Computed values

Formula & Space group & Case & Method & Remark & Surface energy [J/m²] \\
\hline
(11$\bar{2}$0)-oriented TiCoSi$_4$ surface & R$\bar{3}$m, #166 & 5.4 Å thick & r2SCAN meta-GGA & - & 1.86 \\
Sr3AgZn & P21/m & (100) surface & r2SCAN meta-GGA & - & 0.45 \\
(100)-oriented Ga$_4$SnSb$_2$Se surface & I$\bar{4}$2m, #121 & - & r²SCAN+rVV10 & - & 0.69 \\
(110)-oriented nickel arsenic sulfide surface & P2$_1$3, #198 & top layer S, then Ni$_2$AsS & r2SCAN meta-GGA & - & 0.92 \\
(001)-oriented cubic zinc peroxide surface & - & 4.9 Å thick & HSE06 hybrid DFT & - & 0.60 \\
(10$\bar{1}$0)-oriented Sc$_2$S surface & P6$_3$/mmc, #194 & 5.9 Å thick & HSEsol & doubtful: it includes the strain energy of another functional's geometry & 1.19 \\
NaFe4In2SbO12 & P21/c & (100) surface & r²SCAN+U & - & 1.25 \\
(100)-oriented MgCd$_2$S$_2$Se surface & Imm2, #44 & 8.3 Å thick & HSE06 hybrid DFT & - & 0.43 \\
Pt2GaO6 & P42/mnm & (111) surface & DFT (PBEsol) & - & 1.74 \\
(100)-oriented NiPt$_8$ surface & I4/mmm, #139 & top layer a half layer of NiPt$_2$, then 3 Pt & r2SCAN meta-GGA & - & 2.07 \\
SrSnTeO6 & P312 & (10-11) surface & r2SCAN meta-GGA & may be polar & 1.06 \\
(101)-oriented TaGa$_2$Al surface & I$\bar{4}$m2, #119 & - & r2SCAN meta-GGA & - & 1.66 \\
Ni2RhS4 & Imma & (011) surface, ending in half a plane of Ni2Rh over 4 S & r2SCAN meta-GGA & - & 1.05 \\
CuAu-ordered InAlAs2 & P-4m2 & (001) surface & r2SCAN meta-GGA & - & 0.90 \\
(100)-oriented TiNbSi$_4$ surface & C2/m, #12 & 13.6 Å thick & r²SCAN+SOC & doubtful: it includes the strain energy of another functional's geometry & 1.64 \\
KCuTe & P63/mmc & (11-20) surface, 6.6 Å film & DFT (PBEsol) & - & 0.39 \\
(110)-oriented LiSb$_3$O$_8$ surface & P2$_1$/c, #14 & - & r2SCAN meta-GGA & may be polar & 1.53 \\
(310)-oriented Cs$_2$HfTe$_3$ surface & Cmcm, #63 & - & r²SCAN+rVV10 & - & 0.29 \\
(11$\bar{1}$)-oriented Ca$_5$Fe$_6$O$_{14}$ surface & Cm, #8 & - & r2SCAN meta-GGA & may be polar & 1.14 \\
BiSbTe2S & R3m & (0001) surface & r²SCAN+rVV10 & - & 0.16 \\
DyS & Fm-3m & (110) surface, 7.8 Å film & PET-OMat-S (machine-learned potential) & not the ground state & 0.86 \\
(011)-oriented Gd$_3$NbO$_7$ surface & C222$_1$, #20 & top layer O, then O and O & r2SCAN meta-GGA & - & 0.88 \\
(001)-oriented ordered Mg$_{0.25}$Cd$_{0.25}$Zn$_{0.5}$S surface & I$\bar{4}$2m, #121 & top layer a half layer of Zn, then 2 S & r2SCAN meta-GGA & - & 0.70 \\
(111)-oriented barium trisulfide surface & P2$_1$2$_1$2, #18 & - & r²SCAN+rVV10 & - & 0.41 \\
(010)-oriented SrSnS$_2$ surface & Cm, #8 & 11.7 Å thick & MACE-MPA-0 (machine-learned potential) & - & 0.18 \\
(11$\bar{2}$0)-oriented BiTe$_4$I surface & P3m1, #156 & - & r2SCAN meta-GGA & - & 0.35 \\
LiScRh4Ga2 & R-3m & (0001) surface & r2SCAN meta-GGA & - & 1.72 \\
Na3SnCl7 & Cm & (11-1) surface & r²SCAN+rVV10 & - & 0.17 \\
(210)-oriented BaLaAlTiO$_6$ surface & F$\bar{4}$3m, #216 & - & r2SCAN meta-GGA & - & 1.42 \\
orthorhombic ZnCu2GeS2Se2(110) surface & Pmn2_1 & 10.0-Å-thick slab & HSE06 hybrid DFT & doubtful: it includes the strain energy of another functional's geometry & 0.23 \\
LiTi3O6 & C2/m & (110) surface & r2SCAN meta-GGA & - & 0.86 \\
MoCoNi2 & Cmcm & (001) surface, 8.3 Å film & r²SCAN+rVV10 & - & 2.85 \\